{"formula": "NbS₂Se₂W", "sg": "P3m1", "xc": "LDA", "volume of the conventional unit cell (Z = 1) [Å³]": 113.3, "volume per atom [Å³]": 18.88}
{"formula": "GaSe", "sg": "C2/m", "xc": "rVV10", "unit-cell volume [Å³]": 613.5, "number of formula units Z": 12}
{"formula": "PoSe₂", "sg": "R3̄m", "xc": "LDA", "unit cell volume (hexagonal axes, Z = 6) [Å³]": 490.0, "volume per atom [Å³]": 27.22}
{"formula": "Br₃RbTl", "sg": "Fm3̄m", "xc": "r2SCAN+rVV10", "volume of the unit cell (Z = 8) [Å³]": 1524}
{"formula": "Sn2GeSi", "sg": "I-42d", "xc": "r2SCAN+rVV10", "unit cell volume [Å³]": 442.2, "number of formula units Z": 4}
{"formula": "Hf₂Se₄Te₆Zr₃", "sg": "Cm", "xc": "rVV10", "volume of the conventional unit cell [Å³]": 883.1, "number of formula units Z": 2}
{"formula": "LaNRh₂Si₂", "sg": "I4/mmm", "xc": "HSE06", "conventional cell volume [Å³]": 188.0, "number of formula units Z": 2, "volume per atom [Å³]": 15.67}
{"formula": "CuLiPt₂", "sg": "Pmm2", "xc": "GGA-PBEsol", "unit cell volume (4 atoms) [Å³]": 53.68, "volume per atom [Å³]": 13.42}
{"formula": "Al₃GaIn₂P₆", "sg": "Cm", "xc": "GFN1-xTB (tight binding)", "unit-cell volume (24 atoms) [Å³]": 567.6, "volume per atom [Å³]": 23.65}
{"formula": "FO₂W", "sg": "C2/c", "xc": "r2SCAN+U", "conventional cell volume (Z = 4) [Å³]": 236.6}
{"formula": "Al₂C₃MgSi", "sg": "Pbca", "xc": "r²SCAN", "unit cell volume [Å³]": 613.8, "number of atoms in the cell": 56}
{"formula": "Ba₂N₄TiZr", "sg": "P4mm", "xc": "r²SCAN", "volume of the unit cell (8 atoms) [Å³]": 136.9, "volume per atom [Å³]": 17.11}
{"formula": "EuPtGe3", "sg": "I4mm", "xc": "GGA-PBE", "cell volume V (10 atoms) [Å³]": 206.0}
{"formula": "Ca3MnGa3Ge2", "sg": "P-62m", "xc": "r²SCAN", "unit cell volume [Å³]": 186.2, "number of atoms in the cell": 9, "volume per atom [Å³]": 20.68}
{"formula": "PdSbSr", "sg": "P6̄m2", "xc": "LDA", "unit cell volume (3 atoms) [Å³]": 76.25}
{"formula": "Sc5AuZn4", "sg": "P4/mmm", "xc": "r²SCAN", "unit cell volume (10 atoms) [Å³]": 186.4, "volume per atom [Å³]": 18.64}